Na₂S₄SnZr in P2/m by r²SCAN => energy above the ground-state hull 50 meV per atom, cohesive energy per atom 4.23 eV atom⁻¹, D(E_F) 0.06 per eV per atom, Sommerfeld constant without mass enhancement 1.20 mJ/(mol K²), theoretical density 3.62 g cm⁻³, ΔE_f with SOC -1.357 eV atom⁻¹
Ba3Pd2Zn4 in C2/m by r²SCAN => energy above the ground-state hull 46 meV per atom, cohesive energy per atom 2.64 eV atom⁻¹, D(E_F) 0.57 per eV per atom, Sommerfeld constant without mass enhancement 12.15 mJ/(mol K²), theoretical density 6.17 g cm⁻³
Ba₂Bi₄Ga in I4/mmm by r²SCAN+rVV10 => energy above the ground-state hull 152 meV per atom, cohesive energy per atom 3.09 eV atom⁻¹, D(E_F) 0.43 per eV per atom, Sommerfeld constant without mass enhancement 7.07 mJ/(mol K²), theoretical density 7.91 g cm⁻³, ΔE_f with SOC -0.588 eV atom⁻¹
Rh2Ga2Ge in P-3m1 by r²SCAN => energy above the ground-state hull 82 meV per atom, cohesive energy per atom 4.59 eV atom⁻¹, D(E_F) 0.45 per eV per atom, Sommerfeld constant without mass enhancement 5.30 mJ/(mol K²), theoretical density 8.95 g cm⁻³